{"formula": "bilayer of (IO)2SO4", "xc": "r²SCAN+rVV10", "work of separation [J/m²]": 0.265, "shear stiffness [GPa/nm]": 21.1, "gap between the layers' outermost nuclei [Å]": 2.209}